When Bi2MgO6(0001) [P-31m, trigonal] (slab: large) is calculated with the study of adsorption in HSE06 (starting from r2SCAN's structures) (remark: at this coverage), the energy of adsorption of OH from the Heyd–Scuseria–Ernzerhof (HSE06) functional is 2.82 eV.